{"compound": "Al2 N2 O1 S1 Zn2", "space_group": "Pm", "method": "vdW-DF-C09", "harmonic average of the effective mass of holes over crystal directions [m0]": 0.524}
{"compound": "Cu2 Se1", "space_group": "P42_12", "method": "r2SCAN+rVV10", "remark": "the crystal is unstable", "energy release (−ΔE) on reactive uptake of O2 [eV per molecule]": 3.92}
{"compound": "Na2Mg(SO4)2·4H2O", "space_group": "P2_1/c", "method": "r2SCAN meta-GGA", "energy above the hull (EAH) [meV/atom]": 0.0, "crystal binding energy relative to isolated atoms [eV/atom]": 4.08, "density ρ [g/cm³]": 2.27, "experimental value": "density 2.274 g/cm³ (bloedite, calculated from X-ray cell)"}
{"compound": "Ca1 Co4 P2", "space_group": "P4_2/mnm", "method": "r2SCAN meta-GGA", "remark": "doubtful: a missing or small moment may come from starting with too little spin, or none", "mean density of states in a window of roughly ±0.4 eV centred on E_F [states/eV per atom]": 0.840}
{"compound": "BaAl2O4", "space_group": "P6322", "method": "GGA-PBEsol", "mean clamped-ion dielectric constant": 3.075, "directionally averaged long-wavelength refractive index": 1.754, "birefringence n_∥ − n_⊥ relative to the optic axis": 0.013, "experimental value": "BaAl2O4 (P63): refractive index 1.683 (at 589 nm)"}
{"compound": "Ba3ZnTa2O9", "space_group": "P-3m1", "method": "r2SCAN meta-GGA", "static relative permittivity": 35.3, "experimental value": "static permittivity 30.2 (perovskite, ceramic, microwave, sintered 1650 C, 2 h, density 7.92 g/cm3)"}
{"compound": "F6 N1 O2 Rh1", "space_group": "P2/m", "method": "r2SCAN+rVV10", "electron band mass [m0]": 21.00}
{"compound": "La2 O5 Si1", "space_group": "C2/c", "system": "mobile electrons", "method": "HSE06 + spin-orbit coupling", "Seebeck coefficient α for a doping density of 1e+18/cm³ at 900 K [uV/K]": -628, "Seebeck coefficient α for a doping density of 1e+19/cm³ at 900 K [uV/K]": -431, "Seebeck coefficient α for a doping density of 1e+20/cm³ at 900 K [uV/K]": -244, "Seebeck coefficient α for a doping density of 1e+21/cm³ at 900 K [uV/K]": -99}
{"compound": "NbWMo2", "space_group": "P4/mmm", "method": "r2SCAN meta-GGA", "mean atomic volume [Å³/atom]": 16.2}
{"compound": "cubic spinel CdIn2O4", "system": "mobile electrons", "method": "r2SCAN + spin-orbit coupling", "Seebeck coefficient α for a doping density of 1e+18/cm³ at 600 K [uV/K]": -380, "Seebeck coefficient α for a doping density of 1e+19/cm³ at 600 K [uV/K]": -192, "Seebeck coefficient α for a doping density of 1e+20/cm³ at 600 K [uV/K]": -62}
{"compound": "Ca1 Cl1 Si1", "space_group": "R-3m", "method": "r2SCAN+rVV10 shifted to the HSE06 gap", "refractive index extrapolated to infinite wavelength": 2.73, "ε_∞": 7.44, "n(589 nm)": 3.11, "optical anisotropy Δn in the long-wavelength limit": 0.413, "birefringence at a wavelength of 589 nm": 0.595, "energy at which direct absorption first reaches 1 per micrometre [eV]": 1.81}
{"compound": "Fm-3m TiN(100) on Fm-3m CdF2(110)", "method": "r2SCAN+rVV10 with HSE06 band edges", "remark": "this method failed a lab check: a barrier's change between two metals on one substrate", "φ_Bn [eV]": 0.136, "φ_Bp [eV]": 5.09}
{"compound": "Nd4Re2O11", "space_group": "P42/n", "method": "r2SCAN meta-GGA", "mean Bader effective charge Q_B of Nd [e]": 2.24, "mean Bader effective charge Q_B of Re [e]": 2.41, "mean Bader effective charge Q_B of O [e]": -1.25}
{"compound": "Cl1 In1", "space_group": "Cmcm", "method": "r2SCAN meta-GGA", "ΔH_f [eV/atom]": -0.98, "experimental value": "Cl1 In1 (cubic, P213): formation enthalpy -186.2 kJ/mol, or -0.9649 eV/atom (298 K)"}
{"compound": "Cs2 Np1 Pr2 Se6", "space_group": "C2/m", "method": "HSE06 hybrid DFT", "remark": "4f levels left out", "calculated minimum vertical gap between the valence and conduction bands [eV]": 2.44}
{"compound": "Ba3 Ge2 In3 O14 Sb1", "space_group": "P321", "method": "GGA-PBEsol", "electron band mass [m0]": 0.35}
{"compound": "C36H16F10O2", "space_group": "P-1", "method": "r2SCAN+rVV10", "effective mass of conduction electrons along a direction inclined 30° to the reciprocal lattice vector a* [m0]": 0.43, "effective electron mass at 14° to the [1−1−1] direction [m0]": 4.2, "effective electron mass at 23° to the [01−1] direction [m0]": 35}
{"compound": "Sr2ZnN2 (110) (I4/mmm) deposited on CuInS2 (101) (I-42d)", "method": "r2SCAN+rVV10", "interfacial work of separation [J m⁻²]": 1.44, "minimum interfacial distance [Å]": 2.15, "interface dipole potential [eV]": -2.58}
{"compound": "C3 Hf2 V2", "space_group": "C2/m", "method": "r2SCAN meta-GGA", "resistivity–mean free path product along the worst axis [×10⁻¹⁶ Ω m²]": 32.0}
{"compound": "Li7 O6 Ta1", "space_group": "R3", "system": "-2.4% [0001] uniaxial strain", "method": "WC", "calculated smallest valence-to-conduction band gap at the same k-point [eV]": 4.580}
{"compound": "Dy3CuSnS7", "space_group": "P63", "method": "r2SCAN meta-GGA", "mean atomic volume [Å³/atom]": 21.2}
{"compound": "Al2 Sc1 Zr1", "space_group": "Pmma", "method": "r2SCAN meta-GGA", "ε′(633 nm)": -0.44, "imaginary relative permittivity (2nk) at 633 nm": 22}
{"compound": "SrMg2Sb2 (10-11) (P-3m1) grown on Ca2Ge (100) (Pnma)", "method": "r2SCAN+rVV10 with HSE06 band edges", "valence band step from Ca2Ge to SrMg2Sb2 [eV]": -0.608, "conduction band step from Ca2Ge to SrMg2Sb2 [eV]": -0.00793}
{"compound": "MgTe (10-10) (P6_3mc) deposited on Th3N4 (0001) (R-3m)", "method": "r2SCAN+rVV10", "interfacial work of separation [J m⁻²]": 0.794, "minimum interfacial distance [Å]": 2.04, "interface dipole potential [eV]": 1.02}